Computed values

Ti3WC (Pm-3m) / DFT (r2SCAN) / D_calc: 7.80 g/cm³ / energy above the convex hull of competing phases: 223 meV atom⁻¹ / cohesion energy: 6.18 eV atom⁻¹ / DOS at the Fermi level: 0.49 per eV per atom
LiTiNiGa (F-43m, cubic) / r²SCAN+rVV10 / D_calc: 6.13 g/cm³ / energy above the convex hull of competing phases: -62 meV atom⁻¹ / cohesion energy: 4.13 eV atom⁻¹
LiZrRhSn (F-43m, cubic) / DFT (r2SCAN) / D_calc: 7.94 g/cm³ / energy above the convex hull of competing phases: -118 meV atom⁻¹ / cohesion energy: 4.82 eV atom⁻¹
LiVI3 (P6_322, hexagonal) / r²SCAN+U+rVV10 / D_calc: 4.81 g/cm³
hexagonal ZnS / DFT (r2SCAN) / D_calc: 4.13 g/cm³ / energy above the convex hull of competing phases: -598 meV atom⁻¹ / cohesion energy: 3.18 eV atom⁻¹ [expt.: density 4.09 g/cm³ (wurtzite 2H, X-ray density); ZnS (phase not stated): cohesive energy 3.16 eV per atom]
Ac2CuFeO6 (R-3, rhombohedral) / r²SCAN+U / D_calc: 9.03 g/cm³ / energy above the convex hull of competing phases: -8 meV atom⁻¹
Mo2S3 (P21/m) / r²SCAN+rVV10 / D_calc: 5.81 g/cm³ / energy above the convex hull of competing phases: 51 meV atom⁻¹ / cohesion energy: 5.09 eV atom⁻¹ / DOS at the Fermi level: 0.34 per eV per atom [expt.: density 5.9 g/cm³]
MoAlSi (Fdd2, orthorhombic) / DFT (r2SCAN) / D_calc: 5.89 g/cm³ / energy above the convex hull of competing phases: 28 meV atom⁻¹ / cohesion energy: 5.02 eV atom⁻¹ / DOS at the Fermi level: 0.54 per eV per atom